Calculated properties

Fe<sub>10</sub>V<sub>2</sub>Y in Immm, #71 by DFT-r2SCAN => total spin moment 19.81 μB per formula unit
Na2HgO2 in I4/mmm by DFT-PBE => total magnetic moment 0.00 μB/formula unit
Al<sub>2</sub>In<sub>2</sub>Ba in I4/mmm, #139 by r2SCAN+rVV10 => magnetic moment 0.00 μB per formula unit
AlFe<sub>2</sub> in P-3m1, #164 by DFT-r2SCAN => total magnetic moment per formula unit 4.75 μB
Heusler SnNi<sub>2</sub>Lu by r2SCAN+rVV10 => total spin moment 0.00 μB/formula unit
Ru<sub>7</sub>La<sub>3</sub>B<sub>2</sub> in R-3m, #166 by DFT-r2SCAN => total spin moment 2.51 μB per formula unit
ZnNd<sub>2</sub>BaS<sub>5</sub> in I4/mcm, #140 by DFT-PBE (remark: 4f moments left out) => net moment 0.00 μB/formula unit
TbRbO<sub>2</sub> in R-3m, #166 by r2SCANh (remark: 4f moments left out) => total magnetic moment per formula unit 0.00 μB
Cu<sub>6</sub>BaP<sub>2</sub> in P4/mmm, #123 by r2SCAN+rVV10 => net magnetic moment 0.00 μB/formula unit
InY<sub>3</sub>N in Pm-3m, #221 by DFT-r2SCAN => total magnetic moment 0.00 μB/formula unit
V<sub>3</sub>Ba<sub>2</sub>RbO<sub>10</sub> in P4/mmm, #123 by PBE+U => magnetic moment per formula unit 0.00 μB
FePSe in Immm, #71 by MS0 (remark: another spin order may be lower) => total magnetic moment 1.27 μB per formula unit